PdRhGeO6 [P42nm] | DFT-r2SCAN | density-of-states mass of conduction electrons 8.0 m0 | CB effective density of states at 300 K 5.7e+20 cm^-3 | gap to the next-higher conduction band in the same spin channel 0.00 eV | energy separation to the opposite-spin conduction band minimum 0.22 eV | hole effective mass 2.1 m0 | mh* (DOS) 4.1 m0
LaMnN2 [Pmmn] | DFT-r2SCAN | average on-site harmonic force constant for lanthanum 171 N/m | average on-site harmonic force constant for manganese 212 N/m | average on-site harmonic force constant for nitrogen 156 N/m
Y3InN [Pm-3m] | DFT-r2SCAN | λ⟨ω²⟩ 162 meV² | α²F-weighted log-average phonon energy from r2SCAN, including any correction for SOC 21.4 meV
Ti3Fe2Sn3 [P-62m] | DFT-r2SCAN | tin electric field gradient (Vzz) -11.8 ×10²¹ V/m² | EFG asymmetry parameter η at the Sn site 0.65